First-principles data

Within r2SCAN, Gd2SiO5 in C2/c is found to have a B/G of 1.50, a longitudinal wave velocity of 5.07 km s⁻¹, a shear sound velocity of 3.01 km s⁻¹, a Debye velocity of 3.34 km s⁻¹, a Debye temperature of 413 K and a lower limit of lattice thermal conductivity of 1.1 W/m·K.
monoclinic Hf2NiS4 in No. 8 was studied in r2SCAN, where its B/G equals 1.72, its longitudinal wave velocity equals 4.56 km s⁻¹, its shear sound velocity equals 2.61 km s⁻¹, its Debye velocity equals 2.90 km s⁻¹, its Debye temperature equals 324 K and its lower limit of lattice thermal conductivity equals 0.77 W/m·K.
monoclinic gallium(III) bromide in No. 14 was studied in r²SCAN+rVV10, where its B/G equals 1.51, its longitudinal wave velocity equals 2.13 km s⁻¹, its shear sound velocity equals 1.26 km s⁻¹, its Debye velocity equals 1.40 km s⁻¹, its Debye temperature equals 132 K and its lower limit of lattice thermal conductivity equals 0.26 W/m·K.
Within r2SCAN, rhombohedral Zr2Mg3 in No. 166 (remark: metallic, and in good metals electrons carry most of the heat) is found to have a B/G of 2.03, a longitudinal wave velocity of 5.06 km s⁻¹, a shear sound velocity of 2.76 km s⁻¹, a Debye velocity of 3.08 km s⁻¹, a Debye temperature of 325 K and a lower limit of lattice thermal conductivity of 0.74 W/m·K.
Within r2SCAN, Sr4InGa3 in Pmm2 (remark: metallic, and in good metals electrons carry most of the heat) is found to have a B/G of 1.75, a longitudinal wave velocity of 3.56 km s⁻¹, a shear sound velocity of 2.03 km s⁻¹, a Debye velocity of 2.26 km s⁻¹, a Debye temperature of 210 K and a lower limit of lattice thermal conductivity of 0.42 W/m·K.
monoclinic BaMo2O16P4 in No. 14 was studied in r²SCAN+U, where its B/G equals 2.09, its longitudinal wave velocity equals 5.62 km s⁻¹, its shear sound velocity equals 3.04 km s⁻¹, its Debye velocity equals 3.39 km s⁻¹, its Debye temperature equals 426 K and its lower limit of lattice thermal conductivity equals 1.2 W/m·K.
triclinic C32H36N2 in No. 2 was studied in r²SCAN+rVV10, where its B/G equals 2.44, its longitudinal wave velocity equals 3.78 km s⁻¹, its shear sound velocity equals 1.94 km s⁻¹, its Debye velocity equals 2.18 km s⁻¹, its Debye temperature equals 319 K and its lower limit of lattice thermal conductivity equals 1.0 W/m·K.
Within r2SCAN, Ba2InOsO6 in Fm-3m is found to have a B/G of 1.86, a longitudinal wave velocity of 5.87 km s⁻¹, a shear sound velocity of 3.29 km s⁻¹, a Debye velocity of 3.66 km s⁻¹, a Debye temperature of 452 K and a lower limit of lattice thermal conductivity of 1.2 W/m·K.
CuV2S4 in F-43m was studied in r2SCAN, where its B/G equals 2.42, its longitudinal wave velocity equals 6.22 km s⁻¹, its shear sound velocity equals 3.21 km s⁻¹, its Debye velocity equals 3.59 km s⁻¹, its Debye temperature equals 416 K and its lower limit of lattice thermal conductivity equals 1.1 W/m·K.
Within r²SCAN+U+rVV10, orthorhombic InMnBr3 in No. 62 is found to have a B/G of 1.92, a longitudinal wave velocity of 2.80 km s⁻¹, a shear sound velocity of 1.55 km s⁻¹, a Debye velocity of 1.73 km s⁻¹, a Debye temperature of 169 K and a lower limit of lattice thermal conductivity of 0.35 W/m·K.
Within r2SCAN, orthorhombic GaPd2La in No. 62 (remark: metallic, and in good metals electrons carry most of the heat) is found to have a B/G of 3.31, a longitudinal wave velocity of 3.99 km s⁻¹, a shear sound velocity of 1.85 km s⁻¹, a Debye velocity of 2.09 km s⁻¹, a Debye temperature of 229 K and a lower limit of lattice thermal conductivity of 0.58 W/m·K.
hexagonal In3AuPd2Mg3 in No. 189 was studied in r2SCAN (remark: metallic, and in good metals electrons carry most of the heat), where its B/G equals 2.26, its longitudinal wave velocity equals 4.08 km s⁻¹, its shear sound velocity equals 2.15 km s⁻¹, its Debye velocity equals 2.41 km s⁻¹, its Debye temperature equals 270 K and its lower limit of lattice thermal conductivity equals 0.66 W/m·K.